First-principles data

crystal, symmetry, method, result
Rb2IrBrCl5, "I4mm, tetragonal", r²SCAN+rVV10, nearest neighbours (Ir–Cl) 2.33 Å; nearest neighbours (Ir–Br) 2.46 Å; nearest neighbours (Rb–Cl) 3.48 Å
Fe2MnGe, "P4/mmm, tetragonal", r2SCAN, nearest neighbours (Fe–Fe) 2.55 Å; nearest neighbours (Mn–Ge) 2.55 Å